Calculated properties

formula  symmetry  method  remark  result
LaNiAsN  P4/nmm  DFT-r2SCAN  the magnetic order is undecided  magnetic moment per formula unit 0.5 μB
tetragonal MnZrGe2  #129  DFT-PBEsol  other calculations of this phase find no net moment  total spin moment 1.97 μB/formula unit
cubic Ga4Cu3LaO12  #204  DFT-r2SCAN  -  net magnetic moment 0.00 μB/formula unit
VTaO4  I41md  PBE+U  -  net magnetic moment per formula unit 2.00 μB
orthorhombic Nb36O37  #65  DFT-r2SCAN  -  magnetic moment 0.00 μB/formula unit
trigonal V2HfMgN4  #164  DFT-r2SCAN  -  net magnetic moment 0.00 μB per formula unit
tetragonal Cd2Co6CN  #123  PW91  another spin order may be lower  magnetic moment 5.76 μB per formula unit
tetragonal NiPt2Mo  #123  DFT-PBEsol  another spin order may be lower  total spin moment per formula unit 1.28 μB
orthorhombic NiMn2Si6  #47  DFT-r2SCAN  -  magnetic moment 0.00 μB/formula unit
monoclinic MoNb2Ti3B4  #10  DFT-r2SCAN  -  net moment per formula unit 0.00 μB
orthorhombic SnSe (tin(II) selenide)  #62  HSE06+D3  -  magnetic moment 0.00 μB per formula unit
CrPt2Al4  R-3m  vdW-DF2  -  total magnetic moment per formula unit 0.00 μB
triclinic Mo2ZnLi2O8  #1  r²SCAN+U  -  magnetic moment 0.00 μB per formula unit
rhombohedral FeMn3Hf2  #166  DFT-r2SCAN  other calculations of this phase find no net moment  magnetic moment per formula unit 5.51 μB
tetragonal CuDyOSe  #129  r²SCAN+SOC  not the ground state  total magnetic moment 4.94 μB per formula unit
Sc2ZrN3  Immm  DFT-r2SCAN  -  magnetic moment 0.00 μB per formula unit